Computed values

- Sc<sub>10</sub>In<sub>3</sub>Bi<sub>3</sub> (No. 189): r2SCAN N_3d(E<sub>F</sub>) of Sc in states/(eV·Sc atom) 0.65, N_5s(E<sub>F</sub>) of In in states/(eV·In atom) 0.004, N_5p(E<sub>F</sub>) of In in states/(eV·In atom) 0.14, N_6s(E<sub>F</sub>) of Bi in states/(eV·Bi atom) 0.006, N_6p(E<sub>F</sub>) of Bi in states/(eV·Bi atom) 0.047
- Mg<sub>4</sub>CuZn, (100) film, about 13 Å thick: HSE06 electron work function 3.43 eV